Simulation summary

compound	symmetry	method	remark	result
Sc2Hf3C4B	R3m, no. 160	MACE-MPA-0 (machine-learned potential)	-	unit cell volume (hexagonal axes, 30 atoms) 394.4 Å³
L10 PtFe	P4/mmm	OFR2	not the ground state	unit-cell volume (2 atoms) 27.14 Å³
In2O	Pbcm, no. 57	r²SCAN	-	unit cell volume (Z = 4) 267.5 Å³
AlAsSiS	P3m1	r2SCAN+D3(BJ)	-	volume of the unit cell 89.86 Å³; number of formula units Z 1; volume per atom 22.47 Å³